Calculated properties

Within r²SCAN, ThFe3Co2 (space group P6/mmm) is found to have a density of 9.53 g/cm³, an energy above competing phases of 120 meV/atom, a cohesive energy of 4.94 eV/atom and a states at Fermi level of 0.71 per eV per atom.
Within r²SCAN, TiNbC2 (space group P4/mmm) is found to have a phonon-limited resistivity at 300 K of 18.5 μΩ cm.
Within r²SCAN, filled skutterudite NpFe4P12 is found to have a largest atomic moment of 3.19 μB, a magnetisation of 0.15 T and a lead of parallel spins over the best other order of 20 meV per magnetic atom. In the lab, it shows a saturation moment per atom of 0.0794 μB (filled skutterudite, single crystal, along [100], 5 K, easy axis, below 1 T).
Within rev-vdW-DF2, CuAu-ordered Ga0.5Al0.5As is found to have a volume of 23.3 Å³ per atom.
Within HSE06, Ca3YSb3 (space group R3c) is found to have a calculated least direct gap of 1.13 eV.
Na2LiNdBi2 (space group P3m1) was studied in PET-OMat, where its rise of pressure for each kelvin at fixed volume and 300 K by a learned potential equals 0.72 MPa/K.
LuZr2SbO4 (space group P4/mmm) was studied in r²SCAN, where its volume equals 14.7 Å³ per atom.
corundum-type indium oxide was studied in PBEsol (remark: doubtful), where its static dielectric constant equals 13.2.